DFT results

According to r2SCAN meta-GGA, CaFePN [P4/nmm, #129] (remark: metallic, and in good metals electrons carry most of the heat) has a bulk over shear modulus of 1.66, a longitudinal sound speed of 7.50 km/s, a transverse sound speed of 4.33 km/s, a mean sound speed of 4.81 km/s, a Debye temperature of 602 K and a minimum lattice thermal conductivity of 1.6 W/(m K).
At the r2SCAN meta-GGA level, Sc2CuZn [Fm-3m] (remark: metallic, and in good metals electrons carry most of the heat) shows a bulk over shear modulus of 1.90, a longitudinal sound speed of 5.44 km/s, a transverse sound speed of 3.02 km/s, a mean sound speed of 3.37 km/s, a Debye temperature of 384 K and a minimum lattice thermal conductivity of 0.94 W/(m K).
At the r2SCAN meta-GGA level, Mg4RhAu3 [P4/mmm, #123] (remark: metallic, and in good metals electrons carry most of the heat) shows a bulk over shear modulus of 2.35, a longitudinal sound speed of 4.00 km/s, a transverse sound speed of 2.09 km/s, a mean sound speed of 2.33 km/s, a Debye temperature of 272 K and a minimum lattice thermal conductivity of 0.69 W/(m K).
At the r2SCAN meta-GGA level, Y2CuGe4O12 [P-1, #2] shows a bulk over shear modulus of 2.35, a longitudinal sound speed of 5.77 km/s, a transverse sound speed of 3.01 km/s, a mean sound speed of 3.36 km/s, a Debye temperature of 423 K and a minimum lattice thermal conductivity of 1.2 W/(m K).